BaCaZnP2 [Cmc2_1, no. 36]; r²SCAN+rVV10; constant-volume heat capacity at 50 K 37.5 J/(mol K); constant-volume heat capacity at 100 K 77.5 J/(mol K); constant-volume heat capacity at 200 K 108.0 J/(mol K); constant-volume heat capacity at 298 K 116.5 J/(mol K); constant-volume heat capacity at 600 K 122.5 J/(mol K); constant-volume heat capacity at 1000 K 124.0 J/(mol K)
YB2C2 [P4/mbm, no. 127]; r2SCAN; constant-volume heat capacity at 50 K 7.0 J/(mol K); constant-volume heat capacity at 100 K 23.0 J/(mol K); constant-volume heat capacity at 200 K 50.5 J/(mol K); constant-volume heat capacity at 298 K 70.5 J/(mol K); constant-volume heat capacity at 600 K 102.5 J/(mol K); constant-volume heat capacity at 1000 K 115.5 J/(mol K)
Ca2SnS4 [Cmmm, no. 65]; r²SCAN+rVV10; constant-volume heat capacity at 50 K 34.3 J/(mol K); constant-volume heat capacity at 100 K 91.0 J/(mol K); constant-volume heat capacity at 200 K 144.2 J/(mol K); constant-volume heat capacity at 298 K 159.6 J/(mol K); constant-volume heat capacity at 600 K 170.8 J/(mol K); constant-volume heat capacity at 1000 K 172.9 J/(mol K)
BaMnPtO6 [P312]; r2SCAN; constant-volume heat capacity at 50 K 34.2 J/(mol K); constant-volume heat capacity at 100 K 72.0 J/(mol K); constant-volume heat capacity at 200 K 133.2 J/(mol K); constant-volume heat capacity at 298 K 170.1 J/(mol K); constant-volume heat capacity at 600 K 207.9 J/(mol K); constant-volume heat capacity at 1000 K 217.8 J/(mol K)
ScAlSe3 [Pnma, no. 62]; r²SCAN+rVV10; constant-volume heat capacity at 50 K 35.0 J/(mol K); constant-volume heat capacity at 100 K 72.5 J/(mol K); constant-volume heat capacity at 200 K 104.0 J/(mol K); constant-volume heat capacity at 298 K 114.5 J/(mol K); constant-volume heat capacity at 600 K 122.0 J/(mol K); constant-volume heat capacity at 1000 K 123.5 J/(mol K)
In2GaVO6 [R3, no. 146]; r²SCAN+U; constant-volume heat capacity at 50 K 24 J/(mol K); constant-volume heat capacity at 100 K 74 J/(mol K); constant-volume heat capacity at 200 K 153 J/(mol K); constant-volume heat capacity at 298 K 194 J/(mol K); constant-volume heat capacity at 600 K 233 J/(mol K); constant-volume heat capacity at 1000 K 243 J/(mol K)
Y2NiPdO6 [P21/c]; r²SCAN+U; constant-volume heat capacity at 50 K 24 J/(mol K); constant-volume heat capacity at 100 K 76 J/(mol K); constant-volume heat capacity at 200 K 154 J/(mol K); constant-volume heat capacity at 298 K 195 J/(mol K); constant-volume heat capacity at 600 K 233 J/(mol K); constant-volume heat capacity at 1000 K 243 J/(mol K)
YbNiSi2 [Cmcm, no. 63]; r2SCAN; constant-volume heat capacity at 50 K 21.6 J/(mol K); constant-volume heat capacity at 100 K 50.0 J/(mol K); constant-volume heat capacity at 200 K 79.2 J/(mol K); constant-volume heat capacity at 298 K 89.2 J/(mol K); constant-volume heat capacity at 600 K 96.8 J/(mol K); constant-volume heat capacity at 1000 K 98.8 J/(mol K)